zincblende CoO (space group F-43m) by DFT-r2SCAN -> theoretical bandgap 0.7 eV
scandium palladium silicide (ScPdSi) (space group P31m), V(Pd)^{×} defect, supercell of 27 atoms by DFT-HSE06 -> DOS near E_F (about ±0.4 eV) 0.403 states/eV per atom
Lu-Cu-Al compound LuCu3Al2 (space group Cmmm) by DFT-r2SCAN -> Al 3p electron count per atom (filled states) 2.7, centre of gravity of the occupied Al 3p states with respect to the Fermi energy -3.41 eV
calcium iron nitride (Ca2FeN2) (space group C2/m) by DFT-r2SCAN -> elastic constant C44 31.8 GPa, elastic constant C55 43.9 GPa, elastic constant C66 40.9 GPa, elastic constant C15 15.1 GPa, elastic constant C25 -6.5 GPa, elastic constant C35 23.7 GPa
rubidium calcium beryllium selenide (Rb2CaBe2Se4) (space group C2/m) by r2SCAN+SOC -> electronic band gap at the r2SCAN+SOC level 2.88 eV
Ca-Cu-Al compound CaCu2Al (space group P6_3/mmc) by DFT-r2SCAN -> theoretical bandgap 0.0 eV
yttrium lutetium tantalum oxide (YLuTa2O8) (space group C2) by HSE06+BSE (remark: doubtful) -> exciton binding energy (lowest direct state) 0.841 eV, E_opt (first bright exciton) 5.345 eV, refractive index at 589 nm including excitonic effects 2.170
Y-Mo-Fe compound Y2MoFe3 (space group R-3m), double counting: fixed, bands: r2scan, kelvin: 600 by r2SCAN+DMFT at 600 K with a fixed double counting -> percentage of magnetic-ion-derived states at the poorer edge of the DMFT gap E_g, reported as 0 if E_g is zero or set by a wide band 0.00 %
HfZrO4 (space group Pc), Al on Zr's site next to Si on Hf's site, an ordered alloy by DFT-HSE06 (remark: the host may rearrange around Al_Zr–Si_Hf(+1); the host may rearrange around Al_Zr–Si_Hf(+2)) -> transition level ε(2+/1+) measured from the VBM 0.78 eV, transition level ε(2+/1+) measured down from the CBM 4.81 eV
B19 AuTi martensite(100) surface, 13.8 Å thick film by DFT-PBEsol -> theoretical bandgap 0.0 eV
calcium manganese chloride (Ca2MnCl6) (space group Pnnm) by r2SCAN+U+rVV10 -> E_hull 16 meV atom⁻¹, mass density 2.45 g/cm³
Cr2GeO4F2 (space group Pnma) by r2SCAN+U -> bulk modulus 123 GPa
ZnYPO (space group R-3m), T = 300 K by DFT-r2SCAN -> lattice thermal conductivity 8.6 W m⁻¹ K⁻¹, κ_L (isotopically pure) 8.8 W m⁻¹ K⁻¹, phonon thermal conductivity for a grain size of 100 nm 4.8 W m⁻¹ K⁻¹, lattice contribution to the thermal diffusivity 3.9 mm²/s, constant-volume volumetric heat capacity ρc_v 2.20 MJ/(m³ K), anharmonic linewidth/frequency (heat-capacity-weighted, %) 2.0
gold tin selenide (AuSn2Se) (space group R-3m) by r2SCAN+rVV10 -> Au 5d partial density of states at the Fermi level per eV per Au atom 0.064, Sn 5s partial density of states at the Fermi level per eV per Sn atom 0.091, Sn 5p partial density of states at the Fermi level per eV per Sn atom 0.50, Se 4p partial density of states at the Fermi level per eV per Se atom 0.26
AsP (space group P213) by DFT-r2SCAN -> volume per atom 22 Å3/atom
MgTa2S6 (space group C2/m) by MS0 (remark: doubtful: it includes the strain energy of another functional's geometry) -> formation energy per atom -0.9 eV/atom
calcium niobium selenide (CaNb3Se6) (space group P6_3/mcm) by DFT-r2SCAN -> volume per atom 24 Å3/atom
calcium fluoride (CaF2) (space group Fm-3m), H(i)–V(Ca) by DFT-HSE06 (remark: the host may rearrange around v_Ca–H_i(+1)) -> total magnetic moment in charge state +1 0 Bohr magnetons
Ba5(AsO4)3Cl (space group P63/m) by DFT-r2SCAN -> bulk modulus 60 GPa
strontium manganese palladium germanide (Sr2MnPd3Ge4) (space group P-4m2) by r2SCAN+SOC -> net spin magnetization 0.21 T
YOI on ZrS2 by r2SCAN+rVV10 -> interface binding energy 12.0 meV/Å², interlayer distance 3.53 Å, interface dipole -0.107 eV
GaBa2O3Br (space group P4/nmm), pressurized to 9 GPa by DFT-HSE06 -> effective mass of electrons 0.41 m_0
FeAsO4 (space group P-1) by r2SCAN+U -> average on-site force constant of Fe 301 N/m, average on-site force constant of As 759 N/m, average on-site force constant of O 276 N/m
GaAs/GaP0.125As0.875 heterojunction, pseudomorphic on AlP(001) by HSE06+SOC -> conduction band discontinuity ΔE_c (positive if higher in the second layer) 0.052 eV, valence band discontinuity ΔE_v (positive if higher in the first layer) 0.080 eV, theoretical energy gap of the first layer 1.470 eV, theoretical energy gap of the second layer 1.602 eV